DFT results

Task: estimate the r2SCAN result for rhombohedral Ti2Pd2Sn [No. 166].
Answer: E_form -0.57 eV per atom